compound & symmetry & method & theoretical E$_g$^dir [eV] \\
\hline
C$_{18}$H$_{12}$ClCu$_2$N$_4$O$_2$ & Ama2 & hybrid DFT (HSE06) & 2.81 \\